First-principles data

Rh2CoSe4 in C2/m | PBEsol | density of states within about 0.2 eV of the Fermi level 0.690 states/eV per atom | spin polarisation near the Fermi level -16.46 % | largest spin moment on one atom 0.567 μB
FeS in P63/mmc, on the lattice of VS | vdW-DF2 | density of states within about 0.2 eV of the Fermi level 1.222 states/eV per atom | mean Fermi velocity 2.526 10⁵ m/s | spin polarisation near the Fermi level -19.96 % | largest spin moment on one atom 2.310 μB [lab value: unstrained FeS (NiAs type, P63/mmc): ordered moment 4 μB (for Fe)]